First-principles data

[r²SCAN+U+rVV10] thallium indium chromium chloride (Tl2InCrCl6) (R-3): effective mass of conduction electrons within the a–b plane = 2.0 mₑ, conduction-band effective mass along c = 23 mₑ
[DFT (r2SCAN)] BaMg2IrIn intermetallic (P4/mmm): EFG asymmetry (Ba) = 0.00, Vzz(Mg) = -4.59 ×10²¹ V/m², EFG asymmetry (Mg) = 0.21
[DFT (r2SCAN)] HfZn2Sn (P4/mmm): electron-phonon coupling strength = 0.34, percentage of the electron-phonon coupling constant λ from the three lowest branches = 40 %, SC transition temperature (Tc) = 0.00 K, Tc^aniso = 0.00 K, phonon-enhanced Sommerfeld coefficient = 3.8 mJ/(K² mol of formula units), spin-summed density of states at the Fermi energy = 0.30 per eV per atom
[r²SCAN+rVV10 with HSE06 band edges] Fm-3m Al(111)/R-3c Ba3W2O9(01-12) interface (remark: this method failed a lab check: a barrier's change between two metals on one substrate): Schottky barrier to the conduction band = 0.472 eV, Schottky barrier to the valence band = 4.45 eV
[DFT (r2SCAN)] ScNi3B2 (Imma): elastic tensor component C44 = 115 GPa, elastic tensor component C55 = 143 GPa, elastic tensor component C66 = 90.9 GPa
[r²SCAN+rVV10] cadmium manganese selenide (Cd4MnSe5) (I-4): energy above hull (E_hull) = 9 meV/atom, cohesive energy Ec = 2.99 eV per atom, volumetric mass density = 5.40 g/cm³
[DFT (r2SCAN)] ordered Mo3Ge0.75Si0.25 (Pmmm): real part of the relative permittivity at 633 nm = 7.9, absorptive part ε2 of the complex permittivity for 633 nm light = 32
[r²SCAN with HSE06 band edges] orthorhombic perovskite lanthanum gallate, point defect O(i) (remark: further charges may be stable): E_ZPL (hole capture, initial charge -2) = 2.76 eV, reorganisation energy λ for hole capture by a centre of charge -2 = 1.43 eV, photoluminescence peak energy for radiative recombination of a valence-band hole with the defect in charge state -2 = 1.33 eV, FWHM at 300 K of the luminescence from hole capture by a centre of charge -2 = 0.70 eV
[r²SCAN with HSE06 band edges] copper cadmium germanium selenide (Pmn21), point defect Cu(Ge) (remark: further charges may be stable): number of unpaired electrons per defect of charge 0 = 1, number of unpaired electrons per defect of charge -1 = 0.00
[r²SCAN with HSE06 band edges] lithium zinc tin selenide (Li2ZnSnSe4) (Pc), point defect V(Se), 2a site, fractional coordinates 0.87, 0.35, 0.75, growth limit where the defect forms most readily (remark: further charges may be stable): defect formation energy at mid-gap = 1.20 eV
[r²SCAN+U] nickel gold fluoride (NiAu2F8) (P21/c), (011)-oriented surface, terminated by F over F, Au, F and F: on-site magnetic moment μ of the outermost Ni atoms = 1.73 μ_B
[r²SCAN + SOC] LiBaSF (P4/nmm): ΔSO = 0.12 eV, spin splitting ΔEVB = 0.00 meV, linear spin-splitting coefficient for holes = 0.00 eV Å, energy separation of the spin-split conduction bands = 0.00 meV, conduction-band spin-splitting constant α = 0.00 eV Å
[DFT (r2SCAN)] ordered TiGe0.75Si0.25 (P21/m), (100)-oriented surface, terminated by 2 Ti over 2 Ge: outward relaxation of surface Ti atoms relative to the slab center = -0.23 angstrom
[DFT (r2SCAN)] LuMnPO (Pmc21): energy above hull (E_hull) = 299 meV/atom, cohesive energy Ec = 5.29 eV per atom, volumetric mass density = 6.59 g/cm³
[r²SCAN+U] BaCrP2O7 (P-1): shear modulus = 24.8 GPa, E = 65.5 GPa, Poisson's ratio σ = 0.32, volumetric mass density = 4.15 g/cm³, hydrostatic bulk modulus = 48.2 GPa, universal elastic anisotropy index = 4.9
[DFT (r2SCAN)] AgHg2AsO4 (Pbam): Ag 4d PDOS per atom integrated over occupied states = 9.9, centroid of the occupied Ag 4d PDOS (E_VBM = 0) = -2.66 eV, Hg 5d PDOS per atom integrated over occupied states = 9.9, centroid of the occupied Hg 5d PDOS (E_VBM = 0) = -5.72 eV, As 4s PDOS per atom integrated over occupied states = 0.5, centroid of the occupied As 4s PDOS (E_VBM = 0) = -9.10 eV
[DFT (r2SCAN)] Sr3Rh2 intermetallic (R-3) (remark: the magnetic order is undecided): site magnetic moment (max.) = 0.14 μ_B, magnetization = 0.03 T, modulus of the electron spin polarization P(EF) = 24 %
[hybrid DFT (HSE06)] LiPSeS2 (C2/m): theoretical smallest direct gap = 2.59 eV, theoretical energy gap including spin-orbit interaction = 2.35 eV
[r²SCAN+rVV10] 62.6SiO2–25.7GeO2–11.7Na2O glass (mol%) (remark: a learned potential made the glass): cv (harmonic, 100 K) = 0.278 J/(g K), cv (harmonic, 150 K) = 0.412 J/(g K), cv (harmonic, 200 K) = 0.520 J/(g K), cv (harmonic, 250 K) = 0.607 J/(g K), cv (harmonic, 300 K) = 0.678 J/(g K), cv (harmonic, 400 K) = 0.784 J/(g K)
[DFT (r2SCAN)] BaRh2Ga3 intermetallic (Cmcm): unscreened Drude plasma frequency ħω_p = 3.34 eV, lowest volume plasmon energy Ep = 12.18 eV, −ε1/ε2 at 633 nm = 0.37, solar absorptance at zero transmittance = 42 %, daylight transmittance of a 10 nm film = 33 %, width of the hyperbolic region = 0.00 eV
[r²SCAN+rVV10] Sr3Se2S (P-3m1), (10-10)-oriented surface, terminated by Se (out of SrSe) over Sr (out of SrSe) and SrS, from the bulk band edges: E_vac − E_CBM = 4.0 eV
[DFT (r2SCAN)] Lu2RuRh intermetallic (Fm-3m): V/N = 18 Å³ per atom
[DFT (r2SCAN)] Ca2Ag9Sn intermetallic (R-3m): real part of the relative permittivity at 633 nm = -14, absorptive part ε2 of the complex permittivity for 633 nm light = 15
[DFT (r2SCAN)] Y3TeSe3 (I4132): volumetric mass density = 5.10 g/cm³, formation energy with respect to competing phases = 58 meV/atom, cohesive energy Ec = 5.17 eV per atom, density of states at the Fermi level = 0.36 per eV per atom